compound	space group	functional	E_f [eV atom⁻¹]
CrV2NbN4	No. 160	r2SCAN meta-GGA	-1.05
CuI2Br	No. 11	DFT-LDA	-0.68
Zn2Ga10Sn	No. 69	r2SCAN meta-GGA	0.17
YPd2Bi	No. 221	SevenNet-0 (machine-learned potential)	-0.62
Gd2NBr3	No. 2	r2SCAN+rVV10	-2.10
MgZrCo4	F-43m	r2SCAN meta-GGA	-0.15
CaPtP	No. 194	PET-OMAD-S (machine-learned potential)	-1.16
Li5TaO5	No. 12	r2SCAN meta-GGA	-2.53
MgZr4InN2	No. 187	r2SCAN meta-GGA	-1.10
Y2VO5	No. 19	r2SCAN+U	-3.42
Nb3VRu4	No. 123	r2SCAN meta-GGA	-0.26
Rb2NaAmF6	No. 87	r2SCAN meta-GGA	-3.35